CsFeF₃ in Cmmm, No. 65 was studied in r²SCAN+U, where its occupation n_5p per Cs atom equals 5.9, its Cs 5p-band center vs. VBM (occupied states) equals -6.88 eV, its occupation n_3d per Fe atom equals 6.1, its Fe 3d-band center vs. VBM (occupied states) equals -3.37 eV, its occupation n_2p per F atom equals 5.8 and its F 2p-band center vs. VBM (occupied states) equals -4.30 eV.
Within DFT-r2SCAN, Ba₂MnZn₂As₂O₂ in I4/mmm, No. 139 is found to have an occupation n_4s per As atom of 1.8, an occupied As 4s band center relative to the Fermi level of -11.78 eV, an occupation n_4p per As atom of 4.6, an occupied As 4p band center relative to the Fermi level of -3.63 eV, an occupation n_2p per O atom of 5.2 and an occupied O 2p band center relative to the Fermi level of -4.47 eV.
Within DFT-r2SCAN, Co₂Ga₃ in P3̄m1, No. 164 is found to have an occupation n_3d per Co atom of 8.0, an occupied Co 3d band center relative to the Fermi level of -1.68 eV, an occupation n_4s per Ga atom of 1.1, an occupied Ga 4s band center relative to the Fermi level of -7.00 eV, an occupation n_4p per Ga atom of 2.2 and an occupied Ga 4p band center relative to the Fermi level of -3.96 eV.
Pd12Cu3Sn in P4/mmm was studied in DFT-r2SCAN, where its occupation n_4d per Pd atom equals 9.3, its occupied Pd 4d band center relative to the Fermi level equals -2.66 eV, its occupation n_3d per Cu atom equals 9.8, its occupied Cu 3d band center relative to the Fermi level equals -2.06 eV, its occupation n_5s per Sn atom equals 1.3 and its occupied Sn 5s band center relative to the Fermi level equals -8.07 eV.
Within DFT-r2SCAN, Si in Imma, No. 74 is found to have an occupation n_3p per Si atom of 2.8 and a Si 3p-band center vs. VBM (occupied states) of -3.38 eV.
Within DFT-r2SCAN, MnAu₅ in P4/mmm, No. 123 is found to have an occupation n_3d per Mn atom of 5.5, an occupied Mn 3d band center relative to the Fermi level of -3.38 eV, an occupation n_5d per Au atom of 9.8 and an occupied Au 5d band center relative to the Fermi level of -4.45 eV.
Na2CuMnBr6 in P1 was studied in r²SCAN+U+rVV10, where its occupation n_3d per Cu atom equals 9.5, its Cu 3d-band center vs. VBM (occupied states) equals -2.15 eV, its occupation n_3d per Mn atom equals 5.2, its Mn 3d-band center vs. VBM (occupied states) equals -3.20 eV, its occupation n_4p per Br atom equals 5.6 and its Br 4p-band center vs. VBM (occupied states) equals -2.00 eV.
Within r²SCAN+rVV10, C₁₂H₆MnN₂O₄ in C2/c, No. 15 is found to have an occupation n_2p per N atom of 3.5, a N 2p-band center vs. VBM (occupied states) of -5.31 eV, an occupation n_1s per H atom of 0.6 and a H 1s-band center vs. VBM (occupied states) of -7.02 eV.